{"compound": "AgHg2GaSe4", "space_group": "No. 121", "method": "DFT (PBEsol)", "cell volume V [Å³]": 425.6, "number of formula units Z": 2}
{"compound": "Ba2Au3Sb3O8", "space_group": "R32", "method": "DFT (PBE)", "cell volume V (hexagonal axes, 48 atoms) [Å³]": 799.3}
{"compound": "NbPtS4", "space_group": "No. 10", "method": "optB88-vdW", "cell volume V [Å³]": 121.1, "number of formula units Z": 1}
{"compound": "titanium(IV) selenide", "space_group": "No. 136", "method": "DFT (r2SCAN)", "cell volume V [Å³]": 136.5, "number of formula units Z": 2}
{"compound": "Ga2AlAs2P", "space_group": "No. 119", "method": "DFT (PBE)", "cell volume V [Å³]": 272.2, "number of formula units Z": 2}
{"compound": "KLiSe", "space_group": "No. 187", "method": "BLYP", "cell volume V (3 atoms) [Å³]": 82.55}
{"compound": "SCOC", "space_group": "No. 139", "method": "revPBE", "remark": "it relaxed far from the starting structure", "cell volume V (14 atoms) [Å³]": 328.9}
{"compound": "LiAlSn2P4", "space_group": "I-4", "method": "PBE+D3(BJ)", "cell volume V (Z = 2) [Å³]": 361.0}
{"compound": "Ru2O3", "space_group": "R-3c", "method": "DFT (r2SCAN)", "cell volume V (hexagonal axes) [Å³]": 313.7, "number of atoms in the cell": 30}
{"compound": "Ag2HgSnS3Te", "space_group": "Cm", "method": "hybrid DFT (HSE06)", "cell volume V [Å³]": 430.0, "number of formula units Z": 2, "volume per atom [Å³]": 26.88}
{"compound": "La4Zn4InGa3", "space_group": "Pm", "method": "PET-OMat-S (machine-learned potential)", "cell volume V [Å³]": 283.6, "number of atoms in the cell": 12, "volume per atom [Å³]": 23.64}
{"compound": "K3Sm2TbSe6", "space_group": "No. 12", "method": "r2SCAN+rVV10", "cell volume V (24 atoms) [Å³]": 703.4}
{"compound": "lutetium trichloride", "space_group": "No. 12", "method": "r2SCAN+rVV10", "cell volume V (16 atoms) [Å³]": 451.7, "volume per atom [Å³]": 28.23}
{"compound": "Nb5Ga2Sn", "space_group": "Fmmm", "method": "DFT (r2SCAN)", "cell volume V (Z = 8) [Å³]": 1126}
{"compound": "Mn5S4Se", "space_group": "No. 8", "method": "DFT (r2SCAN)", "remark": "not the ground state", "cell volume V [Å³]": 463.1, "number of formula units Z": 2}
{"compound": "thallous fluoride", "space_group": "No. 225", "method": "DFT (r2SCAN)", "cell volume V (8 atoms) [Å³]": 172.5}
{"compound": "CuZn", "space_group": "No. 12", "method": "DFT (r2SCAN)", "cell volume V [Å³]": 99.84, "number of atoms in the cell": 8, "volume per atom [Å³]": 12.48}
{"compound": "Mn5Rh", "space_group": "No. 65", "method": "DFT (r2SCAN)", "cell volume V [Å³]": 170.5, "number of atoms in the cell": 12}
{"compound": "Cu3NbSe2S2", "space_group": "Cmm2", "method": "r2SCAN+rVV10", "cell volume V (16 atoms) [Å³]": 337.3}
{"compound": "CoPtNi2", "space_group": "Pmmm", "method": "EAM (force field)", "cell volume V (Z = 1) [Å³]": 46.49}
{"compound": "ScNbCo4Be2", "space_group": "P4/mmm", "method": "DFT (r2SCAN)", "cell volume V [Å³]": 94.64, "number of atoms in the cell": 8}
{"compound": "In3Al2As3Bi2", "space_group": "No. 160", "method": "DFT (PBEsol)", "cell volume V (hexagonal axes) [Å³]": 887.3, "number of formula units Z": 3}
{"compound": "Ag4CdGe2S7", "space_group": "No. 9", "method": "DFT (r2SCAN)", "cell volume V [Å³]": 1270, "number of formula units Z": 4}
{"compound": "rock-salt lithium iodide", "method": "DFT (PBEsol)", "cell volume V (8 atoms) [Å³]": 205.3, "volume per atom [Å³]": 25.66}
{"compound": "SrNi2Sb2", "space_group": "No. 139", "method": "DFT (LDA)", "cell volume V [Å³]": 199.3, "number of formula units Z": 2}
{"compound": "K2NaTlCa4Re4O20", "space_group": "No. 51", "method": "DFT (r2SCAN)", "cell volume V [Å³]": 1150, "number of formula units Z": 2, "volume per atom [Å³]": 17.97}
{"compound": "V3PtN", "space_group": "No. 221", "method": "DFT (r2SCAN)", "cell volume V (5 atoms) [Å³]": 59.78}
{"compound": "silver(I) perrhenate", "space_group": "No. 110", "method": "MACE-MPA-0+D3(BJ) (machine-learned potential)", "cell volume V [Å³]": 1698, "number of formula units Z": 16}
{"compound": "NaSc6HfTa2C6F6", "space_group": "No. 12", "method": "DFT (r2SCAN)", "cell volume V [Å³]": 582.6, "number of formula units Z": 2, "volume per atom [Å³]": 13.24}
{"compound": "Ca5PdCd4", "space_group": "P4/mmm", "method": "DFT (PBEsol)", "cell volume V [Å³]": 254.6, "number of formula units Z": 1}
{"compound": "Cd4Au4In3Sn", "space_group": "No. 215", "method": "PET-OMat-S (machine-learned potential)", "cell volume V (Z = 1) [Å³]": 289.9, "volume per atom [Å³]": 24.16}
{"compound": "Nb2AsTe2", "space_group": "No. 166", "method": "r2SCAN+rVV10", "cell volume V (hexagonal axes) [Å³]": 353.4, "number of formula units Z": 3}